Calculated properties

Q: What does r²SCAN give for BaZnB₂O₅ (C2)?
A: The elastic constant (C11) is 130 GPa, the elastic constant (C12) is 39.7 GPa, the elastic constant (C13) is 53.6 GPa, the elastic constant (C22) is 160 GPa, the elastic constant (C23) is 33.8 GPa and the elastic constant (C33) is 59.5 GPa.

Q: What does r²SCAN give for Hf2CoSb (P21/m)?
A: The elastic constant (C46) is 13.6 GPa.

Task: estimate the r²SCAN+rVV10 result for C12H24MnN10O10 (P-1).
Answer: elastic constant (C44) 13.9 GPa, elastic constant (C55) 8.2 GPa, elastic constant (C66) 16.9 GPa, elastic constant (C14) -1.2 GPa, elastic constant (C15) 1.1 GPa and elastic constant (C16) -4.3 GPa

Task: estimate the r²SCAN+U result for CaMnF₅ (C2/c).
Answer: elastic constant (C44) 29.0 GPa, elastic constant (C55) 51.9 GPa, elastic constant (C66) 11.5 GPa, elastic constant (C15) 51.2 GPa, elastic constant (C25) -27.1 GPa and elastic constant (C35) -15.4 GPa

Task: estimate the r²SCAN+rVV10 result for C₁₆H₁₅AgN₄O₃S (P-1).
Answer: elastic constant (C24) 2.5 GPa, elastic constant (C25) 1.2 GPa, elastic constant (C26) 0.5 GPa, elastic constant (C34) -1.0 GPa, elastic constant (C35) -2.8 GPa and elastic constant (C36) 2.8 GPa

Task: estimate the r²SCAN+U+rVV10 result for NH4VO(PO4)·H2O (P21).
Answer: elastic constant (C44) 16.8 GPa, elastic constant (C55) 10.3 GPa, elastic constant (C66) 15.4 GPa, elastic constant (C15) -4.0 GPa, elastic constant (C25) -0.9 GPa and elastic constant (C35) 0.0 GPa

Q: What does r²SCAN give for MnNi₄ (I4/m)?
A: The elastic constant (C11) is 288 GPa, the elastic constant (C12) is 120 GPa, the elastic constant (C13) is 155 GPa, the elastic constant (C33) is 255 GPa, the elastic constant (C44) is 134 GPa and the elastic constant (C66) is 95.5 GPa.

Task: estimate the r²SCAN result for RhSbP (P2₁/c).
Answer: elastic constant (C11) 269 GPa, elastic constant (C12) 73.9 GPa, elastic constant (C13) 76.4 GPa, elastic constant (C22) 325 GPa, elastic constant (C23) 65.5 GPa and elastic constant (C33) 274 GPa

Q: What does r²SCAN give for SrCa₁₁ (P4/mmm)?
A: The elastic constant (C11) is 21.8 GPa, the elastic constant (C12) is 14.8 GPa, the elastic constant (C13) is 15.0 GPa, the elastic constant (C33) is 21.6 GPa, the elastic constant (C44) is 15.6 GPa and the elastic constant (C66) is 15.7 GPa.

Q: What does r²SCAN+rVV10 give for C2H8Cl6CuNZr (P21/c)?
A: The elastic constant (C46) is -1.2 GPa.

Task: estimate the r²SCAN result for V₂Ni₅Pt₅ (C2/m).
Answer: elastic constant (C46) 1.3 GPa

Task: estimate the r²SCAN result for FeAuAl₂ (P4/mmm).
Answer: elastic constant (C11) 215 GPa, elastic constant (C12) 103 GPa, elastic constant (C13) 111 GPa, elastic constant (C33) 193 GPa, elastic constant (C44) 83.4 GPa and elastic constant (C66) 98.6 GPa

Task: estimate the r²SCAN result for SrFe₂Ge₂ (C2/m).
Answer: elastic constant (C44) 43.3 GPa, elastic constant (C55) 54.6 GPa, elastic constant (C66) 59.7 GPa, elastic constant (C15) -26.3 GPa, elastic constant (C25) 7.4 GPa and elastic constant (C35) 10.0 GPa

Q: What does r²SCAN give for BaRh2Si9 (C2/c)?
A: The elastic constant (C44) is 72.8 GPa, the elastic constant (C55) is 82.0 GPa, the elastic constant (C66) is 78.4 GPa, the elastic constant (C15) is 1.9 GPa, the elastic constant (C25) is -2.2 GPa and the elastic constant (C35) is -3.5 GPa.

Task: estimate the r²SCAN result for Hf₄InAl (C2/m).
Answer: elastic constant (C44) 79.8 GPa, elastic constant (C55) 64.6 GPa, elastic constant (C66) 62.1 GPa, elastic constant (C15) -41.7 GPa, elastic constant (C25) -13.1 GPa and elastic constant (C35) 41.0 GPa

Q: What does r²SCAN+U give for monoclinic cerium tantalate (P2₁/c)?
A: The elastic constant (C44) is 105 GPa, the elastic constant (C55) is 56.5 GPa, the elastic constant (C66) is 28.4 GPa, the elastic constant (C15) is 5.2 GPa, the elastic constant (C25) is 15.3 GPa and the elastic constant (C35) is -10.3 GPa.